{"formula": "Nb3Sn (A15, Pm-3n, 8 atoms per cell, single crystal, as-grown)", "source": "lab-measured", "cell volume": "148.5 Å³, or 18.56 Å³ per atom"}